{"compound": "InGaP2", "space_group": "R3m", "method": "PET-OMat-S (machine-learned potential)", "volume [Å³/atom]": 23.6}